Simulation summary

## rhombohedral Ir₆PbGe₅ in R32
GGA-PBEsol results
volume of the unit cell (hexagonal axes): 581.7 Å³
number of atoms in the cell: 36

## cubic RhCo in Pm3̄m
r²SCAN results
volume of the unit cell (2 atoms): 25.93 Å³